Task: estimate the r²SCAN+rVV10 result for Ba2SnBi2 [Cmc21].
Answer: electron mass (along a) 0.14 m_e, electron mass (along c) 0.62 m_e and electron mass (along b) 5.4 m_e

Q: What does r²SCAN+rVV10 give for C12H10Br2N2Zn [P-1]?
A: The electron mass (at 9° from b) is 2.3 m_e, the electron mass (at 15° from the normal to the bc plane) is 5.2 m_e and the electron mass (at 23° from [10−1]) is 8.6 m_e.

Q: What does r²SCAN+rVV10 give for YAgNpS4 [Imma]?
A: The electron mass (along b) is 1.6 m_e and the electron mass (along a) is 38 m_e.

Task: estimate the r²SCAN+rVV10 result for UBr4F [I4/m].
Answer: electron mass (along c) 8.8 m_e